First-principles data

According to r2SCAN+rVV10, monoclinic Ni₂CrSe₆ (space group C2/m, No. 12) has a cell volume V of 357.5 Å³ and a number of formula units Z of 2.

According to Stillinger-Weber (force field), trigonal HgZnSe₂ (space group P3m1, No. 156) has a unit cell volume of 101.1 Å³ and a number of atoms in the cell of 4.

According to r2SCAN-L, Y2TiN3 (space group Cmmm) has a cell volume V (24 atoms) of 311.0 Å³.

At the r2SCAN+rVV10 level, C11H8FNO (space group P-1) shows a volume of the unit cell of 410.1 Å³ and a number of formula units Z of 2.

At the DFT (PBEsol) level, orthorhombic Ti₂Pd₃ (space group Cmcm, No. 63) shows a unit cell volume (Z = 4) of 301.3 Å³.

According to PET-MAD-S 1.6 (machine-learned potential), trigonal In₃GaSb₄ (space group P3m1, No. 156) has a unit-cell volume (8 atoms) of 267.9 Å³ and a volume per atom of 33.49 Å³.

At the r2SCAN+rVV10 level, famatinite Cu3SbS4 (space group I-42m) shows a cell volume (16 atoms) of 305.6 Å³.

According to DFT (PBEsol), HfVW (space group P4/nmm) has a conventional cell volume of 99.07 Å³ and a number of formula units Z of 2.

At the PBEsol+U level, tetragonal SrAl₂TiO₆ (space group I-42m, No. 121) shows a unit cell volume of 198.7 Å³ and a number of formula units Z of 2.

According to rev-vdW-DF2, BaMgNF (space group P4/nmm) has a unit-cell volume of 141.0 Å³, a number of atoms in the cell of 8 and a volume per atom of 17.62 Å³.

According to DFT (PBEsol), double perovskite Rb₂NaInF₆ has a conventional cell volume of 653.5 Å³, a number of formula units Z of 4 and a volume per atom of 16.34 Å³.

At the r2SCAN+D3(BJ) level, monoclinic C₅H₅Cl₃GaN (space group P2₁/c, No. 14) shows a unit-cell volume of 877.4 Å³, a number of formula units Z of 4 and a volume per atom of 14.62 Å³.

According to r2SCAN meta-GGA, monoclinic K₃TlO₃ (space group P2₁/c, No. 14) has a unit cell volume (28 atoms) of 582.7 Å³.

At the r2SCAN meta-GGA level, orthorhombic Mg₆Rh₅Sn (space group Immm, No. 71) shows a volume of the conventional unit cell (24 atoms) of 374.2 Å³.

At the HSE06+D3(BJ) level, trigonal Sn₂HfS₂Se₄ (space group P3m1, No. 156) shows a cell volume of 211.1 Å³ and a number of formula units Z of 1.

According to r2SCAN+D3(BJ), monoclinic W₂Se₃S (space group Cm, No. 8) has a unit cell volume of 479.9 Å³ and a number of formula units Z of 4.

According to HSE06+D3, trigonal CdSe (space group P3₂21, No. 154) (remark: doubtful) has a cell volume V of 152.2 Å³ and a number of atoms in the cell of 6.

At the r2SCAN+rVV10 level, triclinic BaBS₃ (space group P1, No. 1) shows a volume of the conventional unit cell (Z = 2) of 250.4 Å³.

At the HSE06 hybrid DFT level, yavapaiite-type BaSnP₂O₈ shows a volume of the unit cell (Z = 2) of 344.9 Å³.

According to DFT (PBE), SnSi4C5 (space group Imm2) has a unit cell volume of 230.0 Å³ and a number of formula units Z of 2.

According to r2SCAN meta-GGA, alpha-NaAlO₂ (space group R-3m, No. 166) has a unit cell volume (hexagonal axes) of 112.7 Å³ and a number of atoms in the cell of 12.

At the r2SCAN+rVV10 level, vacancy-ordered double perovskite Cs₂TeBr₆ shows a unit-cell volume of 1283 Å³, a number of formula units Z of 4 and a volume per atom of 35.64 Å³.

According to r2SCAN meta-GGA, tetragonal HfVCoSi₂ (space group I-4m2, No. 119) (remark: doubtful: it relaxed to a cell whose proportions differ from the given one's by over 8%) has a volume of the conventional unit cell of 161.2 Å³ and a number of formula units Z of 2.

At the r2SCAN+rVV10 level, triclinic C₁₀H₈N₄O₂ (space group P-1, No. 2) shows a unit cell volume (Z = 2) of 469.4 Å³.